First-principles data

compound; space group; method; refractive index n (λ → ∞); high-frequency dielectric constant ε_∞; RI at 589 nm; birefringence in the long-wavelength limit; double refraction for 589 nm light; Abbe number
Bi1 Hf1 Nb1 O6; P42nm; r2SCAN shifted to the HSE06 gap; 2.31; 5.33; 2.41; 0.117; 0.122; 18